DFT results

## InGaO3 (#8)
DFT-PBEsol results
cell volume V: 242.3 Å³
number of formula units Z: 4

## Cu (Fm-3m)
rVV10 results
unit cell volume (4 atoms): 48.81 Å³
volume per atom: 12.20 Å³

## HfSn3S8 (#166)
DFT-r2SCAN results
volume of the conventional unit cell (hexagonal axes, Z = 3): 848.0 Å³

## TaAu2Pd (#59)
WC results
conventional cell volume: 130.7 Å³
number of atoms in the cell: 8
volume per atom: 16.34 Å³

## In6As5P (P31m)
PET-OMat-S+D3(BJ) (machine-learned potential) results
cell volume V: 336.8 Å³
number of atoms in the cell: 12

## BaSr2ZrAl2O9 (#164)
MS-B86bl results
volume of the unit cell: 189.0 Å³
number of formula units Z: 1
volume per atom: 12.60 Å³

## K2Na3LiSb2 (#160)
DFT-r2SCAN results
unit cell volume (hexagonal axes): 657.8 Å³
number of formula units Z: 3

## La3CuGeSe7 (P63)
PBE+D3 results
conventional cell volume (Z = 2): 599.3 Å³

## CdSnMgO3 (P4mm)
PBE+D3(BJ) results
volume of the unit cell (Z = 2): 169.5 Å³

## Ba2GdNbO6 (I4/m)
DFT (LDA) results
cell volume V (20 atoms): 292.6 Å³

## K3Y3AgMgGaSe3S6 (P1)
DFT-r2SCAN results
unit-cell volume: 466.2 Å³
number of formula units Z: 1

## Sr3Bi2Se6 (R-3m)
r2SCAN+D3(BJ) results
unit-cell volume (hexagonal axes, Z = 3): 981.7 Å³

## AgGeSeS2 (#12)
r2SCAN+D3(BJ) results
unit cell volume (20 atoms): 460.3 Å³

## Ba2YbReO6 (#225)
DFT-r2SCAN results
cell volume: 580.0 Å³
number of formula units Z: 4

## Mn2Ni3Si3 (#11)
DFT-r2SCAN results
unit-cell volume: 964.8 Å³
number of formula units Z: 10
volume per atom: 12.06 Å³

## Ta3C2 (P-3m1)
rev-vdW-DF2 results
unit cell volume (5 atoms): 63.61 Å³